Calculated properties

PET-OMat-S (machine-learned potential) predicts that infinite-layer NiLaO2 has a unit-cell volume (4 atoms) of 53.80 Å³ and a volume per atom of 13.45 Å³. r²SCAN+U predicts that monoclinic PbFe2As2O10H2 in Cc, No. 9 has a unit cell volume of 1572 Å³ and a number of atoms in the cell of 136. PET-OMat-S (machine-learned potential) gives Co3MoN4 in Pmn21 a conventional cell volume (Z = 2) of 162.8 Å³. PET-OMat-S (machine-learned potential) predicts that LaZrCoAu in Amm2 has a unit cell volume of 172.5 Å³ and a number of atoms in the cell of 8.